DFT results

GGA-PBEsol gives MnO4Ta (space group C2/m) a unit cell volume (Z = 4) of 302.3 Å³. DFT-LDA predicts that Bi2CdLi2Mg (space group P-4m2) has a unit cell volume of 151.5 Å³ and a number of formula units Z of 1. r²SCAN gives CaH3Rh (space group Pm-3m) a unit cell volume of 48.05 Å³ and a number of formula units Z of 1. GGA-PBE predicts that BaCs2S4Zr (space group P-3m1) has a unit cell volume of 251.3 Å³ and a number of formula units Z of 1. r2SCAN+rVV10 gives C17H15NO2 (space group P-1) a unit cell volume (Z = 2) of 633.5 Å³ and a volume per atom of 9.050 Å³. r²SCAN gives BaCuInF7 (space group C2/c) a unit cell volume of 569.6 Å³, a number of atoms in the cell of 40 and a volume per atom of 14.24 Å³. r²SCAN predicts that tetragonal Mn2RhSn (space group I-4m2) has a unit cell volume of 125.6 Å³ and a number of formula units Z of 2. PBEsol+D3(BJ) predicts that Ag2CdMg (space group Fm-3m) has a unit cell volume of 271.0 Å³, a number of formula units Z of 4 and a volume per atom of 16.94 Å³. DFT-LDA gives GaGeInO4 (space group R3m) a unit cell volume (hexagonal axes, Z = 3) of 265.3 Å³. PET-OMat-S (machine-learned potential) predicts that Mo3N5Zr2 (space group R-3m) has a unit cell volume (hexagonal axes, Z = 3) of 326.3 Å³ and a volume per atom of 10.88 Å³. r²SCAN predicts that As4Fe3Na2 (space group Ibam) has a unit cell volume (Z = 4) of 681.5 Å³. DFT-LDA gives As3Ga8P4Sb (space group P3m1) a unit cell volume of 348.5 Å³ and a number of formula units Z of 1. MACE-MPA-0 (machine-learned potential) gives C3Hf2Zr (space group C2/m) a unit cell volume (12 atoms) of 153.5 Å³. r²SCAN gives Sr3Sn2O7 (space group Cmc21) a unit cell volume of 682.1 Å³ and a number of formula units Z of 4. r²SCAN predicts that SrTiP2O8 (space group C2/m) has a unit cell volume of 310.6 Å³ and a number of atoms in the cell of 24. r2SCAN+rVV10 gives C56La9 (space group C2/m) a unit cell volume (130 atoms) of 1576 Å³. GGA-PBEsol gives Si2Se3S (space group C2) a unit cell volume of 293.8 Å³ and a number of formula units Z of 2. PET-OMAD-S+D3(BJ) (machine-learned potential) predicts that Ga4Al2PN5 (space group C2) has a unit cell volume (Z = 2) of 291.7 Å³. HISS gives Pb4Se2SnTe3 (space group R3m) a unit cell volume (hexagonal axes, 30 atoms) of 950.5 Å³ and a volume per atom of 31.68 Å³. r²SCAN gives F2InNa3O2 (space group R-3m) a unit cell volume (hexagonal axes) of 293.5 Å³ and a number of atoms in the cell of 24. PET-OMat-S (machine-learned potential) gives GdRbSe2 (space group R-3m) a unit cell volume (hexagonal axes) of 383.2 Å³ and a number of formula units Z of 3. GGA-PBE gives SSbTi2 (space group P63/mmc) a unit cell volume of 142.9 Å³ and a number of formula units Z of 2. r²SCAN gives Hf7Ti2Tl6 (space group P-3c1) a unit cell volume (Z = 2) of 700.8 Å³. r2SCAN+rVV10 gives Lu4ReTe2 (space group P4/mmm) a unit cell volume (Z = 1) of 176.3 Å³ and a volume per atom of 25.19 Å³. GGA-PBEsol gives AlNbRu (space group P-6m2) a unit cell volume of 45.87 Å³, a number of formula units Z of 1 and a volume per atom of 15.29 Å³. r2SCAN+SOC gives In3Zr (space group I4/mmm) a unit cell volume of 178.8 Å³ and a number of atoms in the cell of 8. r²SCAN predicts that C2GaSc6Zn (space group Fm-3m) has a unit cell volume (Z = 4) of 719.6 Å³. GGA-PBEsol gives Ti6Zn4AlCd (space group C2/m) a unit cell volume of 371.8 Å³ and a number of atoms in the cell of 24. CHGNet 0.3.0 (machine-learned potential) gives FO2V (space group P4/mmm) a unit cell volume of 52.43 Å³ and a number of atoms in the cell of 4. GGA-PBEsol predicts that HgS2Te2Zn3 (space group Cm) has a unit cell volume of 396.6 Å³ and a number of formula units Z of 2. r²SCAN gives CoLaSi2 (space group Cmcm) a unit cell volume (Z = 4) of 287.2 Å³. r²SCAN gives B2Gd3N4 (space group Immm) a unit cell volume (18 atoms) of 222.7 Å³ and a volume per atom of 12.37 Å³.